First-principles data

Task: estimate the r2SCAN+rVV10 shifted to the HSE06 gap result for monoclinic Tl2GeBr4 [C2/m, #12].
Answer: static refractive index n(0) 2.41, high-frequency dielectric constant 5.83, real part of the complex refractive index at 589 nm 2.61, static electronic birefringence 0.140, birefringence value (Δn) at λ = 589 nm 0.193 and direct absorption edge (α = 1 μm⁻¹) 2.44 eV